Calculations on GaB2N2P in P3m1 with r2SCAN+rVV10 yield a conventional cell volume (12 atoms) of 128.0 Å³ and a volume per atom of 10.67 Å³.